Calculated properties

Task: estimate the r2SCAN result for LaSe$_2$F (space group Imma).
Answer: electron spin polarisation at ε$_F$ 0.0 %

Task: estimate the r2SCAN result for LaZnTl (space group P63/mmc).
Answer: electron spin polarisation at ε$_F$ -2 %

Q: What does r2SCAN give for Rb$_2$YNp$_3$O$_{12}$ (space group C2/m)?
A: The electron spin polarisation at ε$_F$ is 100 %.

Task: estimate the r2SCAN result for HfFe$_4$Ge$_2$ (space group P4$_2$/mnm).
Answer: electron spin polarisation at ε$_F$ -20 %